- AlZn$_2$NO$_2$ [Cmc2$_1$], (1 0 0)-oriented surface, 4.7 Å thin film: TM conduction band minimum below the vacuum level 3.35 eV
- ZnTl$_2$F$_4$ [I4/mmm], (1 0 0)-oriented surface, 8.2 Å thin film: LDA conduction band minimum below the vacuum level 2.80 eV
- BaSi2O5 [Pnma], (100) surface, ending in Ba over 2 O, from the bulk band edges: r²SCAN conduction band minimum below the vacuum level -0.28 eV
- gray tin (Sn), (3 1 1)-oriented surface, H-passivated thin film, t = 9.9 Å: PBEsol conduction band minimum below the vacuum level 4.10 eV
- BaC$_4$O$_4$ [I4/mcm], (3 1 0)-oriented surface, O (out of CO$_2$) termination above a half-occupied layer of Ba, CO (out of CO$_2$) and C, from the bulk band edges: HSE06 conduction band minimum below the vacuum level 1.74 eV
- InTe [R-3m], atomically thin sheet, number of layers: 2: optB86b-vdW conduction band minimum below the vacuum level 4.35 eV
- HfCdF$_6$, (001)-cut slab, t ≈ 8 Å, outermost F atoms replaced with Br: HSE06 conduction band minimum below the vacuum level 4.01 eV
- GaAl4P4As [Imm2], (100) surface, 3.9 Å film: r2SCAN+D3(BJ) conduction band minimum below the vacuum level 3.62 eV
- AgInSeS [I212121], (101) surface, ending in Ag over S, from the bulk band edges: r2SCAN+rVV10 conduction band minimum below the vacuum level 5.11 eV
- CdMgSi$_2$P$_4$ [I-4], (1 0 1)-oriented surface, a half-occupied layer of Cd termination above P, from the bulk band edges: r²SCAN conduction band minimum below the vacuum level 4.13 eV
- TiLu$_2$O$_5$ [Pnma], (1 0 1)-oriented surface, O termination above Ti, Lu, O, 2 O, O, O, Ti, Lu, LuO and O, from the bulk band edges: HSE06 conduction band minimum below the vacuum level 2.24 eV
- Cu$_4$Y$_4$K$_2$Se$_9$ [C2/m], (1 0 0)-oriented surface, a half-occupied layer of Se termination above K, from the bulk band edges: r²SCAN conduction band minimum below the vacuum level 3.26 eV